Computed values

According to r2SCAN meta-GGA, Ca2MgP2 [Cmc21] (remark: signs depend on the cell's orientation) has a second-harmonic generation coefficient d32 of -8.10 pm/V, a second-harmonic generation coefficient d31 of 2.61 pm/V and a second-harmonic generation coefficient d33 of -1.76 pm/V.
At the r²SCAN+D4 level, TaSe2 [P-62c] shows an E_exfol of 14.4 meV/Å^2.
At the DFT (PBEsol) level, La3YLu2Sb3Bi3 [Cm] shows a theoretical band gap of 0.0 eV.
According to r²SCAN+U, Ca2TaMoO6 [C2/m] has a distance between the nearest tantalum and oxygen atoms of 1.98 Å, a distance between the nearest molybdenum and oxygen atoms of 2.10 Å and a distance between the nearest calcium and oxygen atoms of 2.32 Å.
According to rev-vdW-DF2, CrCl2 [Pnnm] has an E_f of -1.1 eV per atom. Measurements on it find a formation enthalpy of -1.42 eV/atom (298 K).
At the r²SCAN+rVV10 level, C32H26Mn2N4O10 [P-1] shows a Nv at 300 K of 3.9e+20 cm⁻³, a separation of the two highest valence bands in the VBM spin channel of 0.00 eV and an energy separation between the spin-up and spin-down valence-band maxima of 1.88 eV.
According to r²SCAN + spin-orbit coupling, ordered Cs0.5Na0.5Ge [P21/c] has a valence-band spin splitting Δv of 0.00 meV, a valence-band spin-splitting coefficient α of 0.00 eV Å, a spin-orbit-induced spin splitting in the conduction band of 0.00 meV and a conduction-band spin-splitting constant α of 0.00 eV Å.
According to r2SCAN meta-GGA, Ti2WC3 [P63/mmc] has a V/N of 10 A^3/atom.
According to optB86b-vdW, Cu2HgSnSe2Te2 [Fmm2] (remark: doubtful: it includes the strain energy of another functional's geometry) has an E_f of -0.2 eV per atom.
At the r2SCAN meta-GGA level, Sr2AuSi [Amm2] shows a V/N of 29 A^3/atom.
According to r2SCAN meta-GGA, TaAlPt3 [Cmcm] (remark: without LO-TO splitting) has an ω_max(Γ) of 266 cm-1.
According to PBE0, a carbon substitutional on oxygen adjacent to a sodium interstitial defect in quartz (SiO2) [P3221] (remark: C_O–Na_i(+1) is lower with its parts further apart) has an association energy (C_O× + Na_i• ⇌ (C_O-Na_i)•, positive means attraction) of -0.06 eV.
At the r²SCAN+rVV10 level, PbEu2S3 [P-3m1] shows an E_f of -1.9 eV per atom.
According to r2SCAN meta-GGA, In2Ta3Se6 [R32] has an elastic modulus c11 of 126 GPa, an elastic modulus c12 of 30.8 GPa, an elastic modulus c13 of 6.3 GPa, an elastic modulus c33 of 19.3 GPa, an elastic modulus c44 of 13.3 GPa and an elastic modulus c14 of 0.2 GPa.
At the r²SCAN shifted to the HSE06 gap level, BaMg2(AsO4)2 [R-3] shows a direct absorption edge (α = 1 μm⁻¹) of 6.36 eV, a theoretical absorption onset energy minus bandgap of 0.61 eV, a direct absorption edge (α = 10 μm⁻¹) of 6.71 eV, a direct absorption coefficient at 589 nm of 0.00 per μm and an ideal PCE at 0.5 μm absorber thickness (direct transitions only) of 0.0 %.
According to Boltzmann equation in r²SCAN, with Zn's mass set to 40, ZnGeN2 [I-42d] (temperature: 300, mass of: Zn, mass: 40.0) has a relative coherence contribution to the lattice thermal conductivity at 300 K (BTE, r2SCAN, one element's mass changed) of 0.57 %, a relative weight of four-phonon processes in the scattering of heat-conducting phonons at 300 K after changing the mass of one atomic species (r2SCAN Boltzmann transport) of 3.5 %, a phonon MFP at 50% κL accumulation at 300 K from the r2SCAN BTE with the atomic mass of one element modified of 350.5 nm, a BTE-calculated LTC along the a axis at 300 K using r2SCAN with one element assigned a different mass of 73.76 W m-1 K-1, a κL along b at 300 K (r2SCAN, phonon BTE, modified mass for one element) of 73.76 W m-1 K-1 and a lattice thermal conductivity along the c axis at 300 K (BTE, r2SCAN, one element's mass modified) of 89.48 W m-1 K-1.
According to PET-OMat-S (machine-learned potential), LiVCoAl [F-43m] has a lowest optical-branch frequency at the BZ center (negative for an imaginary mode) of 232.8 cm-1.
According to DFT (PBEsol), stannite Cu2CoSnS4 (remark: not the ground state) has a density of 4.818 g/cm3, a mean NN distance of 2.253 Å, a lattice parameter a of 5.342 Å, a unit cell dimension c of 10.46 Å and a Co-site bond length averaged over the 4 nearest neighbours of 2.203 Å. In the lab, it shows a density of 4.56 g/cm³ (tetragonal, calculated from lattice parameters, X-ray) and a = 5.402 Å (tetragonal).
At the r2SCAN meta-GGA level, W2Co [I4/mcm] shows a W-5d N(EF) per eV per W atom of 0.70 and a Co-3d N(EF) per eV per Co atom of 0.74.
According to rev-vdW-DF2, PtIrGeSi [Pm] ((010) plane strained biaxially by +0.75%) has a density of electronic states g(E) within roughly 0.2 eV on either side of the Fermi level of 0.168 states/eV per atom, a strain-induced change in total energy of 1.566 meV/atom and an average in-plane normal stress (+ tensile, − compressive) of 2.117 GPa.
At the r2SCAN meta-GGA level, a (001)-oriented surface of Sc3C4 [P4/mnc] (terminated by 4 Sc, with C beneath and, on the other side, C-terminated, with Sc5C4 beneath) shows an average surface formation energy of 1.78 J m-2 and a mean direction-averaged surface stress (tensile positive) of 2.9 N/m.
At the r²SCAN+rVV10 level, ZnBe2Se3 [P31] shows a V/N of 19 A^3/atom.
At the DFT (PBEsol) level, K2ZrTiO6 [P2/m] (2:2 superlattice) shows a CBM effective mass of 1.46 mₑ.
According to r2SCAN meta-GGA, rutile OsO2 has a visible transmittance T_vis at a film thickness of 10 nm of 76 %, an energy width ΔE of the hyperbolic window of 0.00 eV and a mean imaginary dielectric constant ε₂ due to interband transitions at wavelengths of 800 to 2500 nm of 28.